First-principles data

According to the Bethe-Salpeter equation for an X-ray absorption spectrum (on r2SCAN's bands), fergusonite yttrium orthoniobate in C2/c, #15 has a BSE absorption cross-section at the first O K-edge peak of 1.77 Mb.